Computed values

r²SCAN run on V2Ca2O7 [Ima2, #46] finished: maximum electromechanical coupling coefficient k_t² = 4.3 %, piezoelectric charge coefficient d_33 along the direction of its maximum = 13.0 pC/N, maximum longitudinal piezoelectric stress coefficient = 2.06 C/m2, maximum effective transverse piezoelectric coefficient e31,f = 2.53 C/m2, maximum longitudinal piezoelectric voltage coefficient = 37.2 mV m/N, (e31,f²/ε)_max = 15.4 GPa